DFT results

Compound  Space group  Functional  Result
Ba₂SrS₃  P3̄m1  MACE-MPA-0 (machine-learned potential)  cell volume V 190.7 Å³; number of atoms in the cell 6; volume per atom 31.79 Å³
Hg₁₀TiGe₄Te₂₀  I4̄  r²SCAN+rVV10  volume of the conventional unit cell (Z = 2) 2290 Å³; volume per atom 32.71 Å³
chalcopyrite CdSiSb₂  -  PET-OMAD-S (machine-learned potential)  cell volume V (16 atoms) 476.0 Å³
Sr₇Sb₃O₂  I4/mmm  r²SCAN+rVV10  unit-cell volume (24 atoms) 687.8 Å³; volume per atom 28.66 Å³